Calculated properties

| crystal | space group | functional | result |
|---|---|---|---|
| CrLaO6Pt | P-31c | r2SCAN shifted to the HSE06 gap | long-wavelength index of refraction 3.08; high-frequency dielectric constant ε∞ 9.50; real part of the complex refractive index at 589 nm 1.83; long-wavelength refractive-index anisotropy 0.756; double refraction for 589 nm light 0.602; energy at which direct absorption first reaches 1 per micrometre 1.07 eV |
| F9O3V4 | C2 | r2SCAN+U shifted to the HSE06 gap | long-wavelength index of refraction 2.03; high-frequency dielectric constant ε∞ 4.13; real part of the complex refractive index at 589 nm 1.95; long-wavelength refractive-index anisotropy 0.249; double refraction for 589 nm light 0.780; energy at which direct absorption first reaches 1 per micrometre 2.03 eV |
| AuI4NaO12 | P1 | r2SCAN shifted to the HSE06 gap | long-wavelength index of refraction 2.06; high-frequency dielectric constant ε∞ 4.24; real part of the complex refractive index at 589 nm 2.13; long-wavelength refractive-index anisotropy 0.203; double refraction for 589 nm light 0.235; reciprocal dispersive power 19 |
| InTiNbO6 | P-31c | r2SCAN shifted to the HSE06 gap | long-wavelength index of refraction 2.23; high-frequency dielectric constant ε∞ 4.96; real part of the complex refractive index at 589 nm 2.30; long-wavelength refractive-index anisotropy 0.162; double refraction for 589 nm light 0.177; reciprocal dispersive power 23 |
| C9H5N3S | P-1 | r2SCAN+rVV10 shifted to the HSE06 gap | long-wavelength index of refraction 2.00; high-frequency dielectric constant ε∞ 3.98; real part of the complex refractive index at 589 nm 2.11; long-wavelength refractive-index anisotropy 0.771; double refraction for 589 nm light 0.947; reciprocal dispersive power 10 |
| LaNiSb | F-43m | r2SCAN shifted to the HSE06 gap | long-wavelength index of refraction 4.06; high-frequency dielectric constant ε∞ 16.5; real part of the complex refractive index at 589 nm 4.32; energy at which direct absorption first reaches 1 per micrometre 1.46 eV; calculated absorption onset relative to the band gap 0.78 eV; energy at which direct absorption first reaches 10 per micrometre 1.57 eV |
| C20H15N3O | P-1 | r2SCAN+rVV10 shifted to the HSE06 gap | long-wavelength index of refraction 1.85; high-frequency dielectric constant ε∞ 3.40; real part of the complex refractive index at 589 nm 1.91; long-wavelength refractive-index anisotropy 0.300; double refraction for 589 nm light 0.357; reciprocal dispersive power 16 |
| AlO3V | P-1 | r2SCAN+U shifted to the HSE06 gap | long-wavelength index of refraction 2.01; high-frequency dielectric constant ε∞ 4.05; real part of the complex refractive index at 589 nm 2.07; long-wavelength refractive-index anisotropy 0.117; double refraction for 589 nm light 0.170; reciprocal dispersive power 17 |
| As2BaCdSr | Cmc21 | r2SCAN+rVV10 shifted to the HSE06 gap | long-wavelength index of refraction 3.02; high-frequency dielectric constant ε∞ 9.09; real part of the complex refractive index at 589 nm 3.63; long-wavelength refractive-index anisotropy 0.080; double refraction for 589 nm light 0.239; energy at which direct absorption first reaches 1 per micrometre 1.44 eV |
| LiH2F3 | Pnma | r2SCAN+rVV10 shifted to the HSE06 gap | long-wavelength index of refraction 1.35; high-frequency dielectric constant ε∞ 1.83; real part of the complex refractive index at 589 nm 1.36; long-wavelength refractive-index anisotropy 0.063; double refraction for 589 nm light 0.064; reciprocal dispersive power 140 |
| H8N2O8P2V | P4bm | r2SCAN+U+rVV10 shifted to the HSE06 gap | long-wavelength index of refraction 1.62; high-frequency dielectric constant ε∞ 2.63; real part of the complex refractive index at 589 nm 1.64; long-wavelength refractive-index anisotropy 0.086; double refraction for 589 nm light 0.090; reciprocal dispersive power 60 |
| MgGaRhO4 | P4122 | r2SCAN shifted to the HSE06 gap | long-wavelength index of refraction 2.05; high-frequency dielectric constant ε∞ 4.20; real part of the complex refractive index at 589 nm 2.10; long-wavelength refractive-index anisotropy 0.010; double refraction for 589 nm light 0.014; reciprocal dispersive power 28 |